Simulation summary

Calculations on BaGaPtZn2 [#44] with DFT (r2SCAN) yield a states at the Fermi level per eV per atom of its element (Ba 5d) of 0.54, a states at the Fermi level per eV per atom of its element (Pt 5d) of 0.21, a states at the Fermi level per eV per atom of its element (Zn 3d) of 0.008, a states at the Fermi level per eV per atom of its element (Ga 4s) of 0.052 and a states at the Fermi level per eV per atom of its element (Ga 4p) of 0.69.